C24H24BN (I-42m) was studied in r²SCAN+rVV10, where its formation enthalpy equals -0.02 eV/atom.
Within r²SCAN, ZrZn2In intermetallic (P4/mmm, tetragonal) is found to have an interband contribution to ε2 at 0.5 eV of 19, an interband contribution to ε2 at 0.75 eV of 20, an interband contribution to ε2 at 1 eV of 20, an interband contribution to ε2 at 1.25 eV of 19, an interband contribution to ε2 at 1.5 eV of 15 and an interband contribution to ε2 at 2 eV of 14.
Within r²SCAN+rVV10, C6H4INS2 (P2_12_12_1, orthorhombic) is found to have a Vzz(N) of -7.56 ×10²¹ V/m², a nitrogen electric field gradient (EFG) asymmetry parameter of 0.58, an abs(CQ) for N of 3.74 MHz, a maximum nitrogen nuclear quadrupole resonance (NQR) frequency of 3.34 MHz, a Vzz(I) of 20.6 ×10²¹ V/m² and an iodine electric field gradient (EFG) asymmetry parameter of 0.42.
Within r²SCAN, Pd12Cu6Al intermetallic (R-3, rhombohedral) is found to have a mean atomic volume of 13.8 Å³ per atom.